Computed values

Calculations on rhombohedral ordered Cd0.2Hg0.4Zn0.4Te [R3m] with Stillinger-Weber (force field) yield a volume of 31.5 Å³ per atom.

With r²SCAN, we obtain for Cu3Au2Ga2 [C2/m] a N(E_F) of 0.26 per eV per atom.